r²SCAN gives VCrGaC (#156) (P3m1 ordering, 33% unlike pairs) an E$_{form}$ of -0.31 eV/atom.